First-principles data

Formula; Symmetry; Case; measured; Theory; Remark; Result
RbNiInCl6; No. 149; -; -; r²SCAN+U+rVV10 shifted to the HSE06 gap; -; "long-wavelength limit of the optical refractive index n_∞ 1.70; clamped-ion dielectric permittivity ε(∞) 2.90; index of refraction n for 589 nm light 1.73; long-wavelength Δn 0.021; birefringence at a wavelength of 589 nm 0.024; V-number 38"
La2SiO5; No. 14; -; -; DFT-r2SCAN; -; elastic stiffness constant C46 6.8 GPa
HfTi2C2; No. 166; -; -; rVV10; -; calculated bandgap 0.00 eV
Li2CeSnCl8; No. 2; -; -; r²SCAN+rVV10 shifted to the HSE06 gap; -; "direct-transition absorption onset at α = 10 × 10⁴ cm⁻¹ 1.65 eV; ideal solar cell efficiency for a 0.5 μm thick absorber with direct absorption only 17.1 %"
La6SnBi; No. 123; -; -; DFT-r2SCAN; -; "mean La Bader volume 29.1 Å^3; mean Sn Bader volume 41.4 Å^3; mean Bi Bader volume 42.6 Å^3"
L12 Fe3Ga; -; -; Fe3Ga (Fm-3m): ordered moment = 1.5 μB (for Fe, 298 K, site A); DFT-HSE06; -; "electronic density of states near the Fermi level (within about 0.2 eV) 0.518 states/eV per atom; spin polarization near the Fermi level -50.94 %; maximum spin magnetic moment on a single atom 2.928 μB"
InGaAl2N4; No. 166; under 5 GPa; -; DFT-PBEsol; without LO-TO splitting; top zone-centre optical mode 737 1/cm
Sr2Nb2O7; No. 36; Sr 3d core electrons, reference: strontium, in space group 225; -; DFT-r2SCAN; -; "electron binding energy with the valence band edge E_v taken as zero 131.10 eV; core-level shift -3.10 eV; ΔBE (initial-state contribution) -4.83 eV; final-state screening contribution to the chemical shift 1.73 eV"
YBS3O12; No. 15; Cl_O defect, Wyckoff position 8f (0.15, 0.15, 0.32), at the chemical potential limit most favorable to the defect; -; r²SCAN with HSE06 band edges; further charges may be stable; midgap formation energy 2.38 eV
NbGa3; No. 139; [001] axis strained uniaxially by +0.8%; -; DFT-PBEsol; -; room-temperature resistivity 24.6 uOhm cm
2H-AgAlO2; -; -; AgAlO2 (β, cristobalite type): band gap = 2.95 eV; SCAN; -; calculated bandgap 1.85 eV
MgSi2O5; No. 63; (0 0 1) facet, 4.8 Å thick; -; rigid-ion Morse (force field); -; surface energy per unit area 1.11 J/m²
LaNi6Sn6; No. 71; -; -; DFT-r2SCAN; -; "plasma frequency ω_p 2.95 eV; RMS Fermi velocity 3.48 ×10⁵ m/s; ρ_0λ product 22.3 ×10⁻¹⁶ Ω m²; smallest principal plasma frequency 2.49 eV; maximum Drude plasma frequency 3.61 eV; ρ × λ (best axis) 18.2 ×10⁻¹⁶ Ω m²"
TiCoIrPt; No. 47; -; -; DFT-r2SCAN; -; calculated E_g (with SOC) 0.00 eV
Ga2PSb; C2/m; -; -; PET-OMat-S (machine-learned potential); -; min. optical phonon freq. at Γ (imag. as negative) 57.69 1/cm
LiInP2O7; No. 4; at a temperature of 300 K; -; DFT-r2SCAN; -; "phonon frequency below which 50% of the heat is carried 48 1/cm; phonon frequency below which 90% of the heat is carried 133 1/cm"